DFT results

- Li2S2O7 (Pnma): DFT (r2SCAN) unit cell volume (44 atoms) 525.8 Å³
- ZnNi₃CuHf (R3m, No. 160): N12 unit cell volume (hexagonal axes) 227.2 Å³, number of atoms in the cell 18
- NaCl-type yttrium monosulphide: DFT (r2SCAN) unit cell volume (8 atoms) 168.7 Å³, volume per atom 21.08 Å³
- RhPtLa₂P₂ (P6̄m2, No. 187): DFT (r2SCAN) unit cell volume 125.5 Å³, number of formula units Z 1
- Ga₃NiY₂ (P3m1, No. 156): DFT (r2SCAN) unit cell volume 117.8 Å³, number of atoms in the cell 6
- W₃CAs (Cmcm, No. 63): N12 unit cell volume 266.5 Å³, number of atoms in the cell 20, volume per atom 13.33 Å³
- strontium tin oxide (SrSnO₃) (Cmcm, No. 63): MACE-MPA-0 (machine-learned potential) unit cell volume (Z = 4) 275.0 Å³
- GdTiAs (I4/mmm): DFT (r2SCAN) unit cell volume 248.2 Å³, number of atoms in the cell 12
- NiMnZr (Amm2, No. 38): DFT (r2SCAN) unit cell volume (24 atoms) 365.3 Å³
- Nb₄Co₂Se₁₃ (C2/m, No. 12): r²SCAN+rVV10 unit cell volume 829.5 Å³, number of atoms in the cell 38, volume per atom 21.83 Å³
- NiPTe (Pmn2₁, No. 31): DFT (r2SCAN) unit cell volume 108.3 Å³, number of formula units Z 2
- C15 Ni₂Hf (Fd3̄m, No. 227): DFT (r2SCAN) unit cell volume (Z = 8) 322.6 Å³
- RhRuV (P6₃/mmc, No. 194): DFT (r2SCAN) unit cell volume 80.76 Å³, number of formula units Z 2
- Pd₄Au (I4/mmm, No. 139): EAM (force field) unit cell volume 151.7 Å³, number of atoms in the cell 10
- SnHfO₄ (P4̄m2, No. 115): DFT (PBEsol) unit cell volume (Z = 1) 67.09 Å³, volume per atom 11.18 Å³
- calcium indium sulfide (CaIn₂S₄) (R3̄m, No. 166): DFT (r2SCAN) unit cell volume (hexagonal axes) 550.2 Å³, number of atoms in the cell 21, volume per atom 26.20 Å³
- lead hafnium oxide (PbHfO₃) (I4/m, No. 87): MACE-MPA-0 (machine-learned potential) unit cell volume 706.7 Å³, number of atoms in the cell 40, volume per atom 17.67 Å³
- Ga₄ZnPd₃Y₂ (P4̄m2, No. 115): DFT (r2SCAN) unit cell volume (Z = 1) 182.8 Å³, volume per atom 18.28 Å³
- GeHfO₄ (Amm2, No. 38): DFT (r2SCAN) unit cell volume (Z = 4) 558.0 Å³
- Cu₂K₆O₅ (C2/m, No. 12): DFT (r2SCAN) unit cell volume 500.5 Å³, number of formula units Z 2
- AlMg₂AgTe₄ (I4̄2m, No. 121): DFT (r2SCAN) unit cell volume 516.2 Å³, number of atoms in the cell 16, volume per atom 32.26 Å³
- Fe₄MnCrAs₂ (Amm2, No. 38): DFT (r2SCAN) unit cell volume (Z = 2) 223.4 Å³
- zirconium diarsenide (ZrAs₂) (Pnma, No. 62): DFT (PBEsol) unit cell volume 223.9 Å³, number of formula units Z 4, volume per atom 18.66 Å³
- InBS3 (Cc): r²SCAN+rVV10 unit cell volume 407.6 Å³, number of atoms in the cell 20